Computed values

Within GGA-PBEsol, trigonal LuAl2Si2 (lutetium aluminum silicide) in P-3m1, no. 164 is found to have a line resistivity at 8 nm linewidth and 300 K (square cross-section) of 17.2 μΩ-cm.
Within r²SCAN, alpha-tin (+0.5% biaxial strain in the (001) plane) is found to have a density of electronic states g(E) within roughly 0.2 eV on either side of the Fermi level of 0.032 states/eV per atom, an E(ε) − E(0) of 0.376 meV atom⁻¹ and a direction-averaged in-plane stress σ_ip (positive for tension) of 0.328 GPa.
B1 scandium arsenide was studied in r²SCAN, where its λ_ep equals 0.102 and its electronic mean free path at T = 300 K equals 30.89 nm.
Within r2SCAN+rVV10, orthorhombic SrAuZn intermetallic in Pnma, no. 62 is found to have a flat-surface absorptance averaged over the solar spectrum of 37 %, a plasmonic quality factor −ε_1/ε_2 at 633 nm of 0.16, an optical reflectance for 633 nm light of 52 %, a visible light transmittance of a film 10 nm thick of 29 % and a ΔR between polarizations at 633 nm of 10 points.
Within r²SCAN, EuOS in Cmce (remark: the magnetic order is undecided) is found to have a net magnetization of 2.04 μB/atom.
monoclinic TaNb3Se8 (tantalum niobium selenide) in P2/m, no. 10 was studied in r²SCAN, where its volume equals 22.5 Å3/atom.
Within DFT-LDA, rhombohedral MgMnTi2O6 (magnesium manganese titanium oxide) in R3, no. 146 is found to have a maximum atom-resolved spin moment of 4.593 Bohr magnetons.
monoclinic indium titanate in C2/m, no. 12 was studied in r²SCAN, where its calculated direct band gap equals 2.59 eV.
Within PBE+D3(BJ), a sheet of Sb4S5Se in Cm (1 layer) is found to have a cleavage energy E_cl of 0.36 J m⁻².
Within r²SCAN, orthorhombic FrPb2Ta3O10 (francium lead tantalum oxide) in Amm2, no. 38 (remark: or more) is found to have an effective electron mass m_n* in the direction of largest mass of 50 m₀.
Within VASP (PBEsol with hybrid band edges), germanium containing 10^20.16 gallium atoms per cm³ and grown at 400 °C is found to have a log10 of the hole concentration in cm⁻³ of 20.16, an acceptor energy level of 0.00817 eV and a μ − μ_sat of 0.0217 eV.
Within r²SCAN, rhombohedral CsMgH3 (cesium magnesium hydride) in R-3m, no. 166 is found to have a net magnetization of 0.00 μB/atom.